First-principles data

Formula; Symmetry; Case; Method; Remark; Result
AgGaTeS; Cc; at 300 K; r²SCAN+rVV10; -; "phonon frequency at which cumulative κ_lat reaches 50% of the total 25 cm-1; phonon frequency at which cumulative κ_lat reaches 90% of the total 111 cm-1"
magnesium phosphide; P4_2/nmc; for T = 600 K; DFT (r2SCAN); -; "a-axis phonon thermal conductivity κ_ph 2.6 W/m-K; lattice thermal conductivity along [010] 2.6 W/m-K; lattice thermal conductivity along the c axis 2.5 W/m-K"
niobium tetrachloride; C2/m; hole-type charge carriers; HSE06+SOC; The holes are so heavy that they may hop rather than move in bands, which the calculation assumes; "900 K Seebeck coefficient when doped to 1e+18 carriers per cubic centimeter 780 μV K⁻¹; 900 K Seebeck coefficient when doped to 1e+19 carriers per cubic centimeter 582 μV K⁻¹; 900 K Seebeck coefficient when doped to 1e+20 carriers per cubic centimeter 383 μV K⁻¹; 900 K Seebeck coefficient when doped to 1e+21 carriers per cubic centimeter 174 μV K⁻¹"
Nb4AlB; P4/mcc; -; hybrid DFT (HSE06); doubtful: it includes the strain energy of another functional's geometry; formation energy from the elements -0.46 eV per atom